[r2SCAN+D3(BJ)] Cu2Sn2Sr (No. 12), +1% uniaxial deformation along [001]: volume per atom = 21.9 Å^3/atom
[r2SCAN+U] CuFeO5Sc2 (No. 33): volume per atom = 11.5 Å^3/atom
[vdW-DF3-opt2] La2GeSi (Pmc21): volume per atom = 25.9 Å^3/atom
[DFT-r2SCAN] Ge4Sb2Te2Ti3W (No. 99): volume per atom = 18.8 Å^3/atom